Computed values

MACE-MPA-0 (machine-learned potential) run on orthorhombic NiGa in Cmcm finished: lowest optical phonon frequency at Γ (imaginary shown as negative) = 53.12 cm-1
DFT (r2SCAN) run on Co5Li in P4/mmm finished: lowest optical phonon frequency at Γ (imaginary shown as negative) = 97.50 cm-1
DFT (PBEsol) run on monoclinic SrMg2Zn2 in C2/m finished: lowest optical phonon frequency at Γ (imaginary shown as negative) = 86.06 cm-1, electron-phonon coupling strength λ = 0.421, electron mean free path at 300 K = 7.476 nm
PET-OMat-S (machine-learned potential) run on cubic Zr4Co5Ag3Sn4 in P-43m finished: lowest optical phonon frequency at Γ (imaginary shown as negative) = 29.73 cm-1
PET-OMat-S (machine-learned potential) run on tetragonal WRuNi2 in I-4m2 finished: lowest optical phonon frequency at Γ (imaginary shown as negative) = 141.6 cm-1
HSE06+D3(BJ) run on triclinic LiS8 in P-1, under an applied pressure of 6 GPa finished: lowest optical phonon frequency at Γ (imaginary shown as negative) = 39.18 cm-1
DFT (PBEsol) run on hexagonal VAuAl in P63/mmc (remark: not the ground state) finished: lowest optical phonon frequency at Γ (imaginary shown as negative) = 75.23 cm-1
DFT (r2SCAN) run on TiCu3 in Pmmn, -2% uniaxial strain along [010] finished: lowest optical phonon frequency at Γ (imaginary shown as negative) = 113.6 cm-1
DFT (r2SCAN) run on rhombohedral HgO in R3m finished: lowest optical phonon frequency at Γ (imaginary shown as negative) = 18.85 cm-1
SG4 run on cubic TiRh2In in Fm-3m, keeping the MgRh2In lattice finished: lowest optical phonon frequency at Γ (imaginary shown as negative) = 142.2 cm-1
HSE03 run on Co2NiAl in P4/mmm, -1% uniaxial strain along [110] finished: lowest optical phonon frequency at Γ (imaginary shown as negative) = 173.6 cm-1
DFT (r2SCAN) run on orthorhombic K2Na4BiAs in Pmm2 finished: lowest optical phonon frequency at Γ (imaginary shown as negative) = 43.38 cm-1